Simulation summary

| formula | space group | functional | remark | result |
|---|---|---|---|---|
| antiperovskite Sr3PbO | Pm-3m | r2SCAN with spin–orbit coupling | The undoped crystal's own electrons and holes change the coefficient by 10 μV/K or more up to 10¹⁹ per cm³ at 300 K, up to 10¹⁹ at 600 K and up to 10²⁰ at 900 K, and the second set's often at heavier doping and lower temperature too. Those values hang on the gap, and on giving electrons and holes the same relaxation time. r2SCAN usually makes a gap too narrow. HSE06 gives these bands a gap of 0.02 eV | undoped Seebeck coefficient at 300 K in the density-of-states scattering model 17 μV K⁻¹; undoped Seebeck coefficient at 600 K in the density-of-states scattering model 49 μV K⁻¹; undoped Seebeck coefficient at 900 K in the density-of-states scattering model 56 μV K⁻¹ |
| Pd9 Sc1 Zn2 | P4/mmm | DFT-r2SCAN | - | resistivity–mean free path product along the worst axis 12.7 ×10⁻¹⁶ Ω m² |